First-principles data

| Compound | Symmetry | Functional | Remark | Result |
|---|---|---|---|---|
| ScPtP | P63mc | DFT-PBE | - | unit cell volume 102.7 Å³; number of atoms in the cell 6; volume per atom 17.11 Å³ |
| GaPtCuO4 | Imma, #74 | DFT-r2SCAN | - | unit cell volume 309.1 Å³; number of formula units Z 4; volume per atom 11.04 Å³ |
| CsCl-type TlBr | Pm-3m | DFT-PBE | - | unit cell volume (2 atoms) 66.56 Å³; volume per atom 33.28 Å³ |
| CoRh2Mo | Pmm2, #25 | DFT-HSE06 | doubtful | unit cell volume 107.9 Å³; number of atoms in the cell 8; volume per atom 13.49 Å³ |
| Nb3Se | Pm-3n, #223 | AM05 | - | unit cell volume 133.5 Å³; number of atoms in the cell 8; volume per atom 16.69 Å³ |
| yttrium dodecaboride | Fm-3m, #225 | PET-OMAD-S (machine-learned potential) | - | unit cell volume (Z = 4) 415.0 Å³; volume per atom 7.980 Å³ |
| Sc5B | C2/m | DFT-PBEsol | - | unit cell volume 251.7 Å³; number of atoms in the cell 12; volume per atom 20.98 Å³ |
| Tl4Mn3V3O12 | F222, #22 | PBE+U | - | unit cell volume (Z = 4) 1232 Å³ |